We ran r2SCAN on orthorhombic Y₂Pd₃Si₅ (#72) and found that its Y 4d orbital occupancy per atom is 2.2, its E_F-referenced center of mass of the occupied Y 4d partial DOS is -3.02 eV, its Pd 4d orbital occupancy per atom is 9.2, its E_F-referenced center of mass of the occupied Pd 4d partial DOS is -4.75 eV, its Si 3p orbital occupancy per atom is 2.9 and its E_F-referenced center of mass of the occupied Si 3p partial DOS is -4.21 eV.
When BaCa2MgNi (P4/mmm) is calculated with r2SCAN, the quadrupole asymmetry parameter for barium is 0.00, the V_zz(Mg) is -2.68 ×10²¹ V/m² and the quadrupole asymmetry parameter for magnesium is 0.00.
We ran r2SCAN on Sr3CoN3 (P63/m) and found that its elastic shear modulus is 36.8 GPa, its Young's modulus is 92.3 GPa, its Poisson's ratio σ is 0.25, its density ρ is 4.56 g/cc, its bulk modulus of elasticity is 60.7 GPa and its universal anisotropy index A^U is 0.14.
We ran r2SCAN+rVV10 on monoclinic Y₃SnTe₂ (#15) and found that its Y 4d orbital occupancy per atom is 2.1, its E_F-referenced center of mass of the occupied Y 4d partial DOS is -3.09 eV, its Sn 5s orbital occupancy per atom is 1.4, its E_F-referenced center of mass of the occupied Sn 5s partial DOS is -7.69 eV, its Sn 5p orbital occupancy per atom is 3.3 and its E_F-referenced center of mass of the occupied Sn 5p partial DOS is -1.99 eV.